Crystal; Symmetry; Method; Result
Sr2 Te6 Y3; #12; r2SCAN+rVV10; elastic constant C46 12.4 GPa
Ca5 In1 Sn4; #123; r²SCAN; "elastic constant C11 74.1 GPa; elastic constant C12 16.1 GPa; elastic constant C13 27.1 GPa; elastic constant C33 96.2 GPa; elastic constant C44 29.6 GPa; elastic constant C66 25.5 GPa"
Si2 Sn1 Sr2; #65; r²SCAN; "elastic constant C11 110 GPa; elastic constant C12 26.5 GPa; elastic constant C13 27.0 GPa; elastic constant C22 80.6 GPa; elastic constant C23 17.7 GPa; elastic constant C33 96.6 GPa"
Fe1 O8 S2; #1; r2SCAN+U; "elastic constant C11 62.6 GPa; elastic constant C12 10.2 GPa; elastic constant C13 25.6 GPa; elastic constant C22 59.3 GPa; elastic constant C23 19.6 GPa; elastic constant C33 54.6 GPa"
C6H4Cl2MnN2; #14; r2SCAN+rVV10; elastic constant C46 -2.5 GPa
Au1 Ge1 P1; #5; r²SCAN; elastic constant C46 -13.2 GPa
Al1 Ni1 Zr2; #2; r²SCAN; "elastic constant C24 -9.0 GPa; elastic constant C25 -14.0 GPa; elastic constant C26 -10.2 GPa; elastic constant C34 1.9 GPa; elastic constant C35 1.9 GPa; elastic constant C36 18.3 GPa"
Bi6 Nb1 O12; #148; r²SCAN; elastic constant C15 -5.3 GPa
Co3 Ti4; #148; r²SCAN; "elastic constant C11 238 GPa; elastic constant C12 88.9 GPa; elastic constant C13 82.8 GPa; elastic constant C33 236 GPa; elastic constant C44 72.3 GPa; elastic constant C14 -1.7 GPa"
Pd1 Sm1 Tl1; #189; r²SCAN; "elastic constant C11 131 GPa; elastic constant C12 75.2 GPa; elastic constant C13 70.6 GPa; elastic constant C33 113 GPa; elastic constant C44 38.2 GPa"
CaLa4S5; I4/m; r2SCAN+rVV10; elastic constant C16 28.4 GPa
Sr3Al2SnSi; Imm2; r²SCAN; "elastic constant C11 106 GPa; elastic constant C12 17.3 GPa; elastic constant C13 21.9 GPa; elastic constant C22 71.3 GPa; elastic constant C23 20.8 GPa; elastic constant C33 88.7 GPa"